Task: estimate the r²SCAN result for DyCo₂Si₂ (space group I4/mmm).
Answer: interband imaginary permittivity ε″ at 3 eV 12 and interband imaginary permittivity ε″ at 5 eV 7.1